DFT results

r2SCAN meta-GGA gives Sc10Al4O3 [I4/mmm] a shear modulus of 40 GPa and a Young's modulus of 106 GPa.
r2SCAN meta-GGA gives NaSi [C2/c] a shear modulus of 11 GPa and a Young's modulus of 28 GPa.
r2SCAN meta-GGA predicts that Mg6Rh5Zn [Immm] has a shear modulus of 56.2 GPa, a Young's modulus of 145 GPa, a Poisson ratio of 0.29, a density of 6.71 g/cm³, a hydrostatic bulk modulus of 116 GPa and a universal anisotropy index of 0.83.
r2SCAN meta-GGA predicts that Fe6Ge2Si [P-62m] has a shear modulus of 67.7 GPa, a Young's modulus of 180 GPa, a Poisson ratio of 0.33, a density of 7.72 g/cm³, a hydrostatic bulk modulus of 172 GPa and a universal anisotropy index of 0.43.
r2SCAN meta-GGA predicts that SrCaMg2In4 [R-3m] has a shear modulus of 19.1 GPa, a Young's modulus of 48.2 GPa, a Poisson ratio of 0.26, a density of 4.66 g/cm³, a hydrostatic bulk modulus of 31.0 GPa and a universal anisotropy index of 3.0.
r2SCAN meta-GGA gives VNiPt4 [Cmmm] a shear modulus of 92.6 GPa, a Young's modulus of 247 GPa, a Poisson ratio of 0.34, a density of 17.5 g/cm³, a hydrostatic bulk modulus of 250 GPa and a universal anisotropy index of 0.48.
r2SCAN+rVV10 predicts that La8Ir3Te4S [R-3m] has a shear modulus of 25.9 GPa, a Young's modulus of 68.8 GPa, a Poisson ratio of 0.33, a density of 7.67 g/cm³, a hydrostatic bulk modulus of 66.7 GPa and a universal anisotropy index of 0.05.
r2SCAN+U gives Mg2VO3 [C2/m] a shear modulus of 124 GPa and a Young's modulus of 300 GPa.
r2SCAN meta-GGA gives CaAg5In [I-4m2] a shear modulus of 20.6 GPa, a Young's modulus of 56.7 GPa, a Poisson ratio of 0.38, a density of 8.16 g/cm³, a hydrostatic bulk modulus of 77.1 GPa and a universal anisotropy index of 1.0.
r2SCAN+U predicts that Dy2Mo2O7 [I4_1/a] has a shear modulus of 94.0 GPa, a Young's modulus of 244 GPa, a Poisson ratio of 0.30, a density of 7.68 g/cm³, a hydrostatic bulk modulus of 200 GPa and a universal anisotropy index of 0.02.
r2SCAN meta-GGA predicts that TaVGeC [P6_3mc] has a shear modulus of 107 GPa, a Young's modulus of 274 GPa, a Poisson ratio of 0.28, a density of 10.1 g/cm³, a hydrostatic bulk modulus of 206 GPa and a universal anisotropy index of 0.83.
r2SCAN meta-GGA gives Pb4Zr3TiO12 [Cm] a shear modulus of 48.5 GPa, a Young's modulus of 129 GPa, a Poisson ratio of 0.33, a density of 7.82 g/cm³, a hydrostatic bulk modulus of 122 GPa and a universal anisotropy index of 1.1.
r2SCAN meta-GGA gives MoSn2 [P6_222] a shear modulus of 76 GPa and a Young's modulus of 190 GPa.
Measurements on Ca[B(OH)4]2 (P-1) find a density of 2.14 g/cm³ (frolovite, measured specific gravity). r2SCAN+rVV10 gives Ca[B(OH)4]2 [P-1] a shear modulus of 29.0 GPa, a Young's modulus of 73.0 GPa, a Poisson ratio of 0.26, a density of 2.31 g/cm³, a hydrostatic bulk modulus of 49.0 GPa and a universal anisotropy index of 0.78.
r2SCAN meta-GGA gives Ca2Cu4Ga3Ge [P-4m2] a shear modulus of 28.1 GPa, a Young's modulus of 75.4 GPa, a Poisson ratio of 0.34, a density of 5.87 g/cm³ and a hydrostatic bulk modulus of 79.6 GPa.
r2SCAN meta-GGA gives beta-Ti3Au [Pm-3n] a shear modulus of 76.7 GPa, a Young's modulus of 196 GPa, a Poisson ratio of 0.28, a density of 8.61 g/cm³, a hydrostatic bulk modulus of 147 GPa and a universal anisotropy index of 0.07.
r2SCAN meta-GGA gives CsMoO3(IO3) [Pna21] a shear modulus of 19.4 GPa, a Young's modulus of 49.0 GPa, a Poisson ratio of 0.26, a density of 4.85 g/cm³, a hydrostatic bulk modulus of 33.9 GPa and a universal anisotropy index of 0.36.
r2SCAN meta-GGA gives Fe2RhPd [P4/mmm] a shear modulus of 64.2 GPa, a Young's modulus of 173 GPa, a Poisson ratio of 0.35, a density of 9.78 g/cm³, a hydrostatic bulk modulus of 191 GPa and a universal anisotropy index of 0.86.
r2SCAN meta-GGA gives NaSc3(H2PO3)6(HPO3)2 [P-1] a shear modulus of 18.2 GPa, a Young's modulus of 45.5 GPa, a Poisson ratio of 0.25, a density of 2.32 g/cm³, a hydrostatic bulk modulus of 24.6 GPa and a universal anisotropy index of 3.6.
r2SCAN meta-GGA predicts that LiCoBeSi [F-43m] has a shear modulus of 74 GPa and a Young's modulus of 190 GPa.
r2SCAN meta-GGA predicts that Sc3MgZn4 [I4/mmm] has a shear modulus of 50.3 GPa, a Young's modulus of 124 GPa, a Poisson ratio of 0.23, a density of 4.86 g/cm³, a hydrostatic bulk modulus of 77.0 GPa and a universal anisotropy index of 1.1.
r2SCAN meta-GGA predicts that Ni3RhSi2 [Pmc2_1] has a shear modulus of 78.8 GPa, a Young's modulus of 212 GPa, a Poisson ratio of 0.34, a density of 8.09 g/cm³, a hydrostatic bulk modulus of 223 GPa and a universal anisotropy index of 0.65.
r2SCAN meta-GGA gives Y5Pt2Sb [I4/mcm] a shear modulus of 26.3 GPa, a Young's modulus of 70.4 GPa, a Poisson ratio of 0.34, a density of 7.73 g/cm³, a hydrostatic bulk modulus of 73.3 GPa and a universal anisotropy index of 1.4.
r2SCAN meta-GGA predicts that BaPd(PO4)2 [C2/m] has a shear modulus of 41.3 GPa, a Young's modulus of 104 GPa, a Poisson ratio of 0.26, a density of 4.47 g/cm³, a hydrostatic bulk modulus of 63.6 GPa and a universal anisotropy index of 0.90.
r2SCAN meta-GGA predicts that YMn4Ga4Al4 [I4/mmm] has a shear modulus of 69.6 GPa, a Young's modulus of 163 GPa, a Poisson ratio of 0.17, a density of 5.70 g/cm³, a hydrostatic bulk modulus of 80.2 GPa and a universal anisotropy index of 0.13.
r2SCAN meta-GGA gives Y6CrGe2S14 [P1] a shear modulus of 29.1 GPa, a Young's modulus of 75.8 GPa, a Poisson ratio of 0.30, a density of 4.03 g/cm³, a hydrostatic bulk modulus of 61.4 GPa and a universal anisotropy index of 2.3.
r2SCAN meta-GGA gives MnFe4CoRh2 [P4mm] a shear modulus of 95 GPa and a Young's modulus of 244 GPa.
r2SCAN+rVV10 gives Ra2Ca2Bi2O [I4/mmm] a shear modulus of 24.8 GPa, a Young's modulus of 61.3 GPa, a Poisson ratio of 0.24, a density of 7.03 g/cm³, a hydrostatic bulk modulus of 38.7 GPa and a universal anisotropy index of 1.0.
r2SCAN meta-GGA predicts that RuRh5Pt2 [I4/mmm] has a shear modulus of 149 GPa, a Young's modulus of 380 GPa, a Poisson ratio of 0.28, a density of 14.8 g/cm³, a hydrostatic bulk modulus of 285 GPa and a universal anisotropy index of 0.23.
In the lab, Ti2O3 (R-3c) shows a shear modulus of 93.92 GPa (α-Al2O3 type, 300 K, Hill average of single-crystal constants, ultrasonic pulse). r2SCAN meta-GGA gives tistarite (Ti2O3) a shear modulus of 96 GPa and a Young's modulus of 254 GPa.
r2SCAN+U gives TaMoO4 [P2/c] a shear modulus of 76 GPa and a Young's modulus of 204 GPa.
r2SCAN meta-GGA gives BaRuGe [P4/nmm] a shear modulus of 17 GPa and a Young's modulus of 39 GPa.